AgBr(110) grown on CuGaS$_2$(101) by r²SCAN+rVV10 => work of separation W$_{sep}$ 0.682 J/m2, shortest interatomic distance across the interface 2.43 Å, interface dipole Δ 0.349 eV
TiSi$_2$(010) [Cmcm] grown on SrO$_2$(001) by r²SCAN+rVV10 (remark: this method failed a lab check: work of separation) => work of separation W$_{sep}$ 4.53 J/m2
CoSi$_2$(110) grown on Sr$_2$Si(100) by r²SCAN+rVV10 (remark: this method failed a lab check: work of separation) => work of separation W$_{sep}$ 1.45 J/m2
P42/mnm MoO2(001) on Fm-3m SrF2(111) by r²SCAN+rVV10 (remark: this method failed a lab check: work of separation) => work of separation W$_{sep}$ 1.09 J/m2
Al(100) grown on AgGaSe$_2$(110) by r²SCAN+rVV10 (remark: this method failed a lab check: work of separation) => work of separation W$_{sep}$ 0.820 J/m2
TaN-terminated TaN(11$\bar{2}$1) (ε-TaN structure)–CuAu(101) interface by r²SCAN+rVV10 => work of separation W$_{sep}$ 2.57 J/m2, adhesion energy W$_{ad}$ (capped at twice the metal's surface energy) 2.57 J/m2, wetting angle θ 34.0 degrees, separation between the metal and substrate slabs 2.10 Å
hexagonal Si$_3$N$_4$(11$\bar{2}$0) grown on MgF$_2$(110) by r²SCAN+rVV10 => work of separation W$_{sep}$ 1.54 J/m2, shortest interatomic distance across the interface 1.71 Å, interface dipole Δ 0.58 eV
CuGaO$_2$(01$\bar{1}$2) grown on RuP$_2$(101) by r²SCAN+rVV10 => work of separation W$_{sep}$ 1.32 J/m2, shortest interatomic distance across the interface 1.78 Å, interface dipole Δ -0.27 eV